Formula; Space group; System; Method; Result
Ni5SbSi; P4/mmm, no. 123; -; r2SCAN meta-GGA; formation energy -0.27 eV/atom
Br4Cs4FrH; I4/m, no. 87; uniaxially strained by -1.5% along [100]; DFT (PBEsol); "energy relative to the unstrained cell 0.537 meV/atom; uniaxial stress, positive in tension -0.262 GPa"